Computed values

We ran DFT-r2SCAN on MgCdCu₄O₆ (space group Pmm2) (remark: without LO-TO splitting) and found that its top zone-centre optical mode is 575 cm⁻¹.

When Ba₂CuO₂Se (space group P4/mmm) is calculated with DFT-r2SCAN (remark: without LO-TO splitting), the top zone-centre optical mode is 423 cm⁻¹.

We ran DFT-HSE06 on Ta₂CoZn (space group P4/mmm) (remark: without LO-TO splitting) and found that its top zone-centre optical mode is 209 cm⁻¹.

We ran DFT-PBEsol on GaAl5PAs5 (space group P3m1) (-1.2% biaxial strain in the (0001) plane) (remark: without LO-TO splitting) and found that its top zone-centre optical mode is 439 cm⁻¹.

We ran DFT-r2SCAN on Ba₃La (space group P6̄m2) (lattice fixed to that of Ba₃Sr) (remark: without LO-TO splitting) and found that its top zone-centre optical mode is 72 cm⁻¹.

We ran r2SCAN+U on CaMnO3 (space group Pnma) (remark: without LO-TO splitting) and found that its top zone-centre optical mode is 764 cm⁻¹.

When BaY (space group Cmmm) is calculated with MACE-MPA-0 (machine-learned potential) (remark: without LO-TO splitting), the top zone-centre optical mode is 82 cm⁻¹.

We ran DFT-PBEsol on LuPd₄In (space group F4̄3m) (remark: without LO-TO splitting) and found that its top zone-centre optical mode is 306 cm⁻¹.

When HfSn₅N₈ (space group R3̄m) is calculated with PET-OMat-S (machine-learned potential) (remark: without LO-TO splitting), the top zone-centre optical mode is 713 cm⁻¹.

We ran DFT-PBEsol on ScRuCoP2 (space group I-4m2) (remark: without LO-TO splitting) and found that its top zone-centre optical mode is 521 cm⁻¹.

We ran AM05 on La3ZrO (space group Pm-3m) (remark: without LO-TO splitting) and found that its top zone-centre optical mode is 318 cm⁻¹.

We ran MACE-MPA-0 (machine-learned potential) on Re₆CoNi (space group P6̄m2) (remark: without LO-TO splitting) and found that its top zone-centre optical mode is 229 cm⁻¹.

We ran DFT-r2SCAN on DyTaO₄ (space group P2/c) (remark: without LO-TO splitting) and found that its top zone-centre optical mode is 817 cm⁻¹.

We ran HISS+SOC on TiRh3 (space group Pm-3m) (remark: without LO-TO splitting) and found that its top zone-centre optical mode is 246 cm⁻¹.

When eta-Ti3N2 (space group R-3m) (at 10 GPa) is calculated with DFT-HSE06 (remark: without LO-TO splitting), the top zone-centre optical mode is 607 cm⁻¹.

When CdZn₃Se₄ (space group P4̄m2) is calculated with PET-MAD-S 1.6 (machine-learned potential) (remark: without LO-TO splitting), the top zone-centre optical mode is 230 cm⁻¹.

We ran MACE-MPA-0 (machine-learned potential) on anti-ThCr2Si2-type Gd₂BiO₂ (uniaxially strained by -0.5% along [001]) (remark: without LO-TO splitting) and found that its top zone-centre optical mode is 498 cm⁻¹.

We ran SevenNet-0 (machine-learned potential) on Nb₄Ni (space group Fmmm) (remark: without LO-TO splitting) and found that its top zone-centre optical mode is 186 cm⁻¹.

When BaRuIrO₆ (space group P312) is calculated with DFT-r2SCAN (remark: without LO-TO splitting), the top zone-centre optical mode is 664 cm⁻¹.

We ran DFT-HSE06 on Ba₂ZnO₂Br₂ (space group C2/m) (remark: without LO-TO splitting) and found that its top zone-centre optical mode is 686 cm⁻¹.

When KAuCdS2 (space group P2/c) is calculated with DFT-PBEsol (remark: without LO-TO splitting), the top zone-centre optical mode is 342 cm⁻¹.

When AgScO₂ (space group P6₃/mmc) is calculated with DFT-r2SCAN (remark: without LO-TO splitting), the top zone-centre optical mode is 674 cm⁻¹.

When Dy₄Te₃S₄ (space group C2/m) is calculated with r2SCAN+rVV10 (remark: without LO-TO splitting), the top zone-centre optical mode is 329 cm⁻¹.

We ran DFT-r2SCAN on K2SmMoO4(PO4) (space group Ibca) (remark: without LO-TO splitting) and found that its top zone-centre optical mode is 1139 cm⁻¹.